Simulation summary

BEEF-vdW predicts that the (101̄0) surface of Hf₅In intermetallic (No. 189) (film thickness 4.7 Å) has a density of electronic states g(E) within roughly 0.2 eV on either side of the Fermi level of 1.830 states/eV per atom.
MS1 gives the point defect V_S[0] in ordered Mg₀.₅Zn₀.₅S₀.₅Se₀.₅ (No. 186) (supercell size: 32 atoms, reference: pure elements) (remark: doubtful: it includes the strain energy of another functional's geometry) a formation energy of 4.1 eV.
HSE gives Na2UTeO7 (Ama2) a calculated band-gap energy of 3.9 eV.
HSE gives KBa2TcO6 (P21/c) a calculated smallest direct gap of 2.67 eV and a calculated E_g^SOC of 2.57 eV.
r²SCAN and r²SCAN+rVV10 gives Sb₂TeS₂ (No. 12) a static k value of 40.
r²SCAN predicts that V₄Mo₅ intermetallic (No. 12) has a width of the hyperbolic frequency range of 0.00 eV and an average interband ε₂ between 800 and 2500 nm of 55.
r²SCAN+rVV10 predicts that the 121Sb Mössbauer spectrum of Ni2SbSe2 (P63/mmc) has an isomer shift at Sb nuclei (InSb standard) of -0.04 mm/s, a nuclear quadrupole coupling constant of antimony of -7.36 mm/s, a V_zz(Sb) of 16.8 ×10²¹ V/m² and an EFG asymmetry parameter η at the Sb site of 0.00.
PBEsol + spin-orbit coupling predicts that HfAu intermetallic (No. 129) has a median phonon energy weighted by contribution to the resistivity at 77 K of 10 meV.
r²SCAN+rVV10 shifted to the HSE06 gap gives PbFr₂I₂Cl₂ (No. 139) a static index of refraction (electronic only) of 1.94, an ε_∞ of 3.77, an optical constant n at 589 nm of 2.03, a birefringence in the long-wavelength limit of 0.115, a birefringence at a wavelength of 589 nm of 0.139 and an Abbe number of 14.
r²SCAN+rVV10 predicts that C₂₄H₃₈N₄NiO₄P₂S₄ (No. 2) has an effective density of states in the valence band at room temperature of 3.6e+20 per cm³, a separation of the two highest valence bands in the VBM spin channel of 0.38 eV and an energy distance to the opposite-spin VBM of 0.60 eV.
r²SCAN predicts that SrGeO3 (P212121) has an elastic modulus c11 of 76.9 GPa, an elastic modulus c12 of 52.2 GPa, an elastic modulus c13 of 36.8 GPa, an elastic modulus c22 of 112 GPa, an elastic modulus c23 of 35.1 GPa and an elastic modulus c33 of 101 GPa.
r²SCAN+rVV10 gives AgSbTe3 (R-3m) a ΔH_f of 0.0 eV atom⁻¹.
r²SCAN gives Pt₂NiIn intermetallic (No. 139) a DOS(E_F) (with SOC) of 0.57 per eV per atom.
r²SCAN+U predicts that Ni₂ZnTeO₆ (No. 58) has a T_N of 65 K, a T_MFA of 87 K, a Weiss constant θ of -83 K, a magnon bandwidth W of 23 meV, a speed of the fastest magnons of 9.5 km s⁻¹ and a lowest spin-wave speed c_min of 7.0 km s⁻¹.
HSE predicts that the niobium tin oxide Nb₂SnO₆ (No. 15) has a calculated direct gap E_g,dir of 2.657 eV.
HSE predicts that a random alloy of Gd0.375Sc0.625AlO3 (Pnma) has a calculated band-gap energy of 6.5 eV.